orthorhombic TaSi₃C₄ (Amm2), at 12 GPa / DFT-r2SCAN / density of states within about 0.2 eV of the Fermi level: 0.234 states/eV per atom
Mg4AuCu2Al (C2/m), +2.25% shear strain between [100] and [010] / DFT-HSE06 / density of states within about 0.2 eV of the Fermi level: 0.215 states/eV per atom
LiHfRh4Zn2 (P4/mmm) / optB86b-vdW / density of states within about 0.2 eV of the Fermi level: 0.520 states/eV per atom
trigonal NiIr₂Si₂ (P-3m1), on the lattice of RuIr2Si2 / optB88-vdW / density of states within about 0.2 eV of the Fermi level: 0.585 states/eV per atom
monoclinic PdGeTe₄ (P2/m) / DFT (LDA) / density of states within about 0.2 eV of the Fermi level: 0.534 states/eV per atom
trigonal Mo₂VSe₄Te₂ (P3m1) / r²SCAN+D3(BJ) / density of states within about 0.2 eV of the Fermi level: 0.105 states/eV per atom / spin polarisation near the Fermi level: -87.37 % / largest spin moment on one atom: 1.081 μB
hexagonal Ti₄SnSiC₂ (P-6m2) / DFT-r2SCAN / density of states within about 0.2 eV of the Fermi level: 0.395 states/eV per atom
orthorhombic MgPd₅ (Cmmm), +2.4% biaxial strain in the (001) plane / HISS / density of states within about 0.2 eV of the Fermi level: 0.493 states/eV per atom / energy relative to the unstrained cell: 4.224 meV/atom / mean in-plane stress, positive in tension: 1.614 GPa